SevenNet-0 (machine-learned potential) run on MgSnN₂ (R3̄m, rhombohedral) finished: unit cell volume (hexagonal axes) = 140.7 Å³, number of formula units Z = 3
r2SCAN+U run on Ag₄Ni₂F₉ (C2/c, monoclinic) finished: unit cell volume (60 atoms) = 842.4 Å³
MACE-MPA-0 (machine-learned potential) run on La₂FeCo₃As₂N₂ (Cm, monoclinic) finished: unit cell volume (Z = 2) = 284.3 Å³
DFT-HSE06 run on MgCd4S3Te2 (I-4m2) finished: unit cell volume = 576.0 Å³, number of formula units Z = 2
MACE-MPA-0 (machine-learned potential) run on TiNi₅Cu₁₀ (Cmmm, orthorhombic) finished: unit cell volume (32 atoms) = 380.5 Å³
DFT-r2SCAN run on BaMgHg (P4/nmm, tetragonal) finished: unit cell volume (Z = 2) = 195.4 Å³
PET-OMat-S (machine-learned potential) run on FeBi (Cmcm) (remark: not the ground state; doubtful: it relaxed to a cell whose proportions differ from the given one's by over 8%) finished: unit cell volume = 166.6 Å³, number of atoms in the cell = 8
HSE06+D3 run on NH₄CrCl₃ (Cc, monoclinic) finished: unit cell volume (72 atoms) = 1009 Å³
DFT-r2SCAN run on LaAu₆Si₂ (P4/mmm, tetragonal) finished: unit cell volume = 168.7 Å³, number of formula units Z = 1
SevenNet-l3i5 (machine-learned potential) run on Zn₂TaNb₃Ge₄Sb₂ (I4mm, tetragonal) finished: unit cell volume = 443.4 Å³, number of formula units Z = 2, volume per atom = 18.48 Å³
MS2 run on HfAu (P4/nmm, tetragonal) finished: unit cell volume = 74.84 Å³, number of atoms in the cell = 4, volume per atom = 18.71 Å³
DFT-r2SCAN run on LaCoRu2B2 (Cmmm) finished: unit cell volume (12 atoms) = 154.3 Å³, volume per atom = 12.86 Å³
DFT-PBE run on Mg₁₀GeBi (C2, monoclinic) finished: unit cell volume (24 atoms) = 549.4 Å³, volume per atom = 22.89 Å³
DFT-HSE06 run on HfSn₃Zr₄N₂ (Fmmm, orthorhombic) finished: unit cell volume = 772.4 Å³, number of formula units Z = 4, volume per atom = 19.31 Å³
DFT-r2SCAN run on Li2TlAlSe2S2 (C2) finished: unit cell volume = 370.5 Å³, number of formula units Z = 2
SOGGA run on CdHg₄STe₄ (Imm2, orthorhombic) finished: unit cell volume = 641.1 Å³, number of formula units Z = 2